First-principles data

HSE06 hybrid DFT run on SrCaCl2F2 (space group P4/nmm) finished: calculated band gap = 6.95 eV
r2SCAN meta-GGA run on Fe-Pd-Pt compound FePdPt (space group C2/c) finished: magnetisation = 1.05 T, spin polarisation at Fermi level = -46 %